crystal & space group & case & theory & remark & result \\
\hline
Pb2O3 & Cmcm & - & r2SCAN with spin–orbit coupling & The undoped crystal's own electrons and holes change the coefficient by 10 μV/K or more up to 10¹⁸ per cm³ at 900 K, and the second set's often at heavier doping and lower temperature too. Those values hang on the gap, and on giving electrons and holes the same relaxation time. r2SCAN usually makes a gap too narrow. HSE06 gives these bands a gap of 1.86 eV & intrinsic Seebeck coefficient along the a axis at 900 K -366 μV/K; S$_{b}$ (undoped, 900 K) -618 μV/K \\
YNb$_{0.65}$Ta$_{0.35}$O$_{4}$ & C2/c & randomly substituted solid solution & HSE & - & theoretical E$_{g}$ (with SOC) 5.28 eV; theoretical E$_{g}$^dir 5.52 eV; theoretical bowing parameter b of the energy gap 0.64 eV \\
Li$_{2}$Ge$_{2}$(AsO$_{6}$)(AsO$_{4}$) & R3 & - & HSE & - & theoretical energy gap 4.20 eV \\
HgSnSe & Cmme & neutral Se on the Sn site (SeSn), 24-atom supercell, elemental reference states & rev-vdW-DF2 & doubtful: the cell's symmetry or starting geometry may have kept it from a lower structure & ΔE$_{f}$ 1.74 eV \\